Calculated properties

BrHg2NaO2 (P6222, no. 180) was studied in r²SCAN, where its volume of the unit cell (Z = 3) equals 369.4 Å³ and its volume per atom equals 20.52 Å³.

Ca11Fe2N10 (Cm, no. 8) was studied in r²SCAN, where its volume of the unit cell (46 atoms) equals 802.7 Å³.

Within PBEsol, Cs5NaH4F2 (Cmmm) is found to have a volume of the unit cell of 652.7 Å³ and a number of formula units Z of 2.

La2Pd2Cu (Cmmm) was studied in r²SCAN, where its volume of the unit cell equals 232.7 Å³ and its number of formula units Z equals 2.

SiTeY2 (R-3m, no. 166) was studied in r2SCAN+rVV10, where its volume of the unit cell (hexagonal axes) equals 327.1 Å³ and its number of formula units Z equals 3.

Within PBEsol, H3K2Rb (Immm, no. 71) is found to have a volume of the unit cell of 293.1 Å³ and a number of formula units Z of 2.

BeTe2Zn (Pmc21, no. 26) was studied in r²SCAN, where its volume of the unit cell equals 204.0 Å³ and its number of atoms in the cell equals 8.

Within r2SCAN+rVV10, CsNbBr6 (F-43m) is found to have a volume of the unit cell (32 atoms) of 1180 Å³ and a volume per atom of 36.89 Å³.

Within r²SCAN, AuPd2Th5 (I4/mcm, no. 140) is found to have a volume of the unit cell (Z = 4) of 847.4 Å³.

Within r²SCAN, MoTe (P63/m, no. 176) is found to have a volume of the unit cell of 349.7 Å³ and a number of atoms in the cell of 12.

Within HSE06+D3, K4HgAs2 (R-3m) is found to have a volume of the unit cell (hexagonal axes, 21 atoms) of 748.6 Å³.

Within r²SCAN, Ge2IrNi2Pd (P-6m2, no. 187) is found to have a volume of the unit cell of 80.09 Å³, a number of atoms in the cell of 6 and a volume per atom of 13.35 Å³.

Within vdW-DF-C09, AsLaMn (P4/nmm, no. 129) is found to have a volume of the unit cell (Z = 2) of 120.5 Å³.

Co3Pd3Ni2 (Pmm2) was studied in EAM (force field), where its volume of the unit cell equals 101.5 Å³ and its number of atoms in the cell equals 8.

Within r²SCAN, AlCoSi (F-43m, no. 216) is found to have a volume of the unit cell of 162.2 Å³ and a number of atoms in the cell of 12.

Within PBE, NiPtW (Imm2, no. 44) is found to have a volume of the unit cell (Z = 2) of 84.21 Å³.

Within M06-SX, Cd3Hg3SSe5 (P3m1) is found to have a volume of the unit cell of 341.8 Å³ and a number of atoms in the cell of 12.

Within LDA, GaInTe2 (P3m1, no. 156) is found to have a volume of the unit cell of 369.8 Å³, a number of formula units Z of 3 and a volume per atom of 30.82 Å³.

Ga6In9K2O24Tl (P-3m1, no. 164) was studied in r²SCAN, where its volume of the unit cell equals 522.5 Å³ and its number of atoms in the cell equals 42.

Mn3InC (Pm-3m) was studied in r²SCAN, where its volume of the unit cell equals 68.15 Å³, its number of atoms in the cell equals 5 and its volume per atom equals 13.63 Å³.

Within r2SCAN+U, V2O(PO4) (I41/amd) is found to have a volume of the unit cell (32 atoms) of 361.0 Å³.

germanium (C2/m, no. 12) was studied in PET-OMat-S (machine-learned potential), where its volume of the unit cell (12 atoms) equals 308.9 Å³ and its volume per atom equals 25.74 Å³.

ScV3O9 (C2/c) was studied in r²SCAN, where its volume of the unit cell (52 atoms) equals 854.9 Å³.

YGaAl2N4 (P3m1) was studied in PBE, where its volume of the unit cell (Z = 1) equals 101.5 Å³.

Within PBE, bcc Fe (Im-3m) is found to have a volume of the unit cell (2 atoms) of 22.66 Å³.

Cd2Pd (P-3m1, no. 164) was studied in LDA, where its volume of the unit cell equals 52.58 Å³ and its number of formula units Z equals 1.

ordered TiPtSn0.5Si0.5 (P-4m2, no. 115) was studied in LAK, where its volume of the unit cell (6 atoms) equals 112.5 Å³.

Within MACE-MPA-0 (machine-learned potential), InPd2Pt5 (I4/mmm, no. 139) is found to have a volume of the unit cell of 256.3 Å³ and a number of formula units Z of 2.

Within SevenNet-0 (machine-learned potential), InNZr2 (R-3m, no. 166) is found to have a volume of the unit cell (hexagonal axes) of 213.1 Å³ and a number of formula units Z of 3.

AgPd2Te (Fm-3m, no. 225) was studied in r2SCAN+rVV10, where its volume of the unit cell (Z = 4) equals 277.8 Å³.

Ge2LaPdRh (I-4m2, no. 119) was studied in r²SCAN, where its volume of the unit cell equals 190.9 Å³ and its number of formula units Z equals 2.

GeMg2O6Si (P1, no. 1) was studied in SevenNet-l3i5 (machine-learned potential), where its volume of the unit cell equals 103.8 Å³ and its number of formula units Z equals 1.